[r2SCAN+SOC] Sr5CaTe6 (C2/m), hole transport: Seebeck coefficient α for a doping density of 1e+18/cm³ at 900 K = 613 μV K⁻¹, Seebeck coefficient α for a doping density of 1e+19/cm³ at 900 K = 415 μV K⁻¹, Seebeck coefficient α for a doping density of 1e+20/cm³ at 900 K = 225 μV K⁻¹, Seebeck coefficient α for a doping density of 1e+21/cm³ at 900 K = 80 μV K⁻¹
[r2SCAN] V8W (I4/mmm): mean atomic volume = 13.7 Å^3/atom
[r2SCAN] ScIn2Al (P4/mmm): magnitude of the In quadrupole coupling constant = 190 MHz, highest In NQR frequency = 31.5 MHz, Vzz at the Al nucleus = 2.06 ×10²¹ V/m², electric field gradient asymmetry η at the aluminum nucleus = 0.00, magnitude of the Al quadrupole coupling constant = 7.32 MHz, highest Al NQR frequency = 2.20 MHz
[HISS] Ba2Pt6SiAs (R-3m), (11-20) face, d_slab = 10.0 Å (remark: doubtful: it includes the strain energy of another functional's geometry): E_surf = 0.92 J/m²
[HSE06] PuCoSb (F-43m): calculated band gap = 0.58 eV
[r2SCAN] SrZnZr2N4 (Cmcm): minimum Zn–N interatomic distance = 1.97 Å, minimum Zr–N interatomic distance = 2.12 Å, minimum Sr–N interatomic distance = 2.54 Å
[r2SCAN+U+rVV10 shifted to the HSE06 gap] CsMnMoCl6 (P312): refractive index for 589 nm light polarised normal to the c axis = 1.77, refractive index along the c axis at 589 nm = 1.76
[r2SCAN] Y5Sn3P (P63/mcm): density of states at the Fermi energy including spin-orbit interaction = 0.19 per eV per atom
[r2SCAN+rVV10 with HSE06 band edges] GaTeF (Pm), H_i: transition level (-/+) above Ev = 2.08 eV, transition level (-/+) below Ec = 0.80 eV
[r2SCAN+U] Na2MnP5O15 (P2_1/m): modulus of rigidity (G) = 24.9 GPa, Young modulus = 61.1 GPa, Poisson's ratio = 0.23, ρ = 2.74 g/cm^3, bulk modulus (K) = 35.2 GPa, universal anisotropy factor AU = 0.72
[r2SCAN+rVV10 with HSE06 band edges] W(110) deposited on orthorhombic perovskite-structured CaTiO3(001): Schottky barrier to the conduction band = 0.07 eV
[r2SCAN] Ca2YInO (P4/mmm): Vzz at the Ca nucleus = -1.89 ×10²¹ V/m², electric field gradient asymmetry η at the calcium nucleus = 0.68, magnitude of the Ca quadrupole coupling constant = 1.86 MHz, highest Ca NQR frequency = 0.380 MHz, Vzz at the Y nucleus = -2.53 ×10²¹ V/m², electric field gradient asymmetry η at the yttrium nucleus = 0.00
[r2SCAN] ScMnPd14 (P4/mmm): D(EF) = 1.01 per eV per atom
[r2SCAN] SrCu2Si (R-3m), (0001) surface, ending in half a plane of Sr over Cu: average surface stress (fxx + fyy)/2 (positive in tension) = 0.7 N/m
[r2SCAN] Ba2CdUO6 (C2/m): ΔHf = -2.97 eV atom⁻¹
[r2SCAN] Co2SnGe (P21/c): K0 = 145 GPa